Calculated properties

AM05+U gives zinc metagermanate (ZnGeO3) (No. 38) a unit cell volume of 142.1 Å³, a number of formula units Z of 2 and a volume per atom of 14.21 Å³. HISS predicts that RbCd2BO3Br2 (No. 155) has a unit cell volume (hexagonal axes) of 735.7 Å³, a number of formula units Z of 3 and a volume per atom of 27.25 Å³. r2SCAN meta-GGA predicts that Sc4MgC2Sb (No. 187) has a unit cell volume (Z = 1) of 150.1 Å³. PET-OMat-S (machine-learned potential) gives KAgH3 (No. 139) a unit cell volume (Z = 4) of 282.7 Å³. DFT (PBEsol) predicts that A15 trivanadium silicide has a unit cell volume of 100.5 Å³ and a number of formula units Z of 2. r2SCAN+rVV10 gives NaNO (C2/m) a unit cell volume of 136.0 Å³ and a number of formula units Z of 4. DFT (PBEsol) predicts that AgAsO3 (No. 148) has a unit cell volume (hexagonal axes) of 357.4 Å³ and a number of formula units Z of 6. PBE+D3(BJ) gives 1T-hafnium disulfide a unit cell volume (3 atoms) of 64.56 Å³ and a volume per atom of 21.52 Å³. DFT (PBEsol) gives Lu3Pt2NiBi3 (No. 44) a unit cell volume of 409.9 Å³, a number of formula units Z of 2 and a volume per atom of 22.77 Å³. MACE-MPA-0 (machine-learned potential) predicts that Ti2SiCrC4 (No. 156) has a unit cell volume of 93.68 Å³, a number of atoms in the cell of 8 and a volume per atom of 11.71 Å³. r2SCAN meta-GGA gives Cd2Hg4Te3SSe2 (P1) a unit cell volume (Z = 1) of 379.0 Å³. HSE06+D3(BJ) predicts that ZrTiSSe3 (No. 1) has a unit cell volume of 129.5 Å³ and a number of atoms in the cell of 6.